Compound  Space group  System  Method  Result
HfVO4  P2/c  at 300 K  r2SCAN+U  frequency below which heat is carried (50%) 71 cm-1; frequency below which heat is carried (90%) 294 cm-1
Nd2O3  Ia-3  at 300 K  r²SCAN  frequency below which heat is carried (50%) 44 cm-1; frequency below which heat is carried (90%) 106 cm-1
copper aluminum chromium sulfide CuAl2Cr3S8  R3m  T/K = 600  r²SCAN  frequency below which heat is carried (50%) 47 cm-1; frequency below which heat is carried (90%) 112 cm-1
Ba2HfTe2S2  I4/mmm  T/K = 300  r2SCAN+rVV10  frequency below which heat is carried (50%) 44 cm-1; frequency below which heat is carried (90%) 133 cm-1
HgGa4As4Se  R3m  at 300 K  r2SCAN+rVV10  frequency below which heat is carried (50%) 79 cm-1; frequency below which heat is carried (90%) 141 cm-1
SrPtIrO6  P312  at 600 K  r²SCAN  frequency below which heat is carried (50%) 67 cm-1; frequency below which heat is carried (90%) 179 cm-1
ilmenite-type TlSbO3  R-3  T/K = 600  r2SCAN+rVV10  frequency below which heat is carried (50%) 99 cm-1; frequency below which heat is carried (90%) 313 cm-1
zirconium silicide Zr2Si  I4/mcm  T/K = 600  r²SCAN  frequency below which heat is carried (50%) 93 cm-1; frequency below which heat is carried (90%) 130 cm-1
barium manganese fluoride BaMnF5  P2_12_12_1  T/K = 300  r2SCAN+U  frequency below which heat is carried (50%) 43 cm-1; frequency below which heat is carried (90%) 136 cm-1
BaYCuFeO5  P4mm  T/K = 300  r2SCAN+U  frequency below which heat is carried (50%) 69 cm-1; frequency below which heat is carried (90%) 284 cm-1
sodium neptunium oxide Na5NpO6  C2/m  T/K = 300  r²SCAN  frequency below which heat is carried (50%) 62 cm-1; frequency below which heat is carried (90%) 476 cm-1
suolunite (Ca2Si2O5(OH)2·H2O)  -  T/K = 300  r²SCAN  frequency below which heat is carried (90%) 238 cm-1
VOCl  Pmmn  T/K = 600  r2SCAN+U+rVV10  frequency below which heat is carried (50%) 75 cm-1; frequency below which heat is carried (90%) 388 cm-1
calcium lanthanum tantalum nitride Ca2LaTaN4  Pmn2_1  T/K = 300  r²SCAN  frequency below which heat is carried (50%) 49 cm-1; frequency below which heat is carried (90%) 145 cm-1
Cs2Zn3O4  Ibam  at 300 K  r²SCAN  frequency below which heat is carried (50%) 53 cm-1; frequency below which heat is carried (90%) 195 cm-1
IrAsSe  Pca2_1  T/K = 600  r²SCAN  frequency below which heat is carried (50%) 73 cm-1; frequency below which heat is carried (90%) 144 cm-1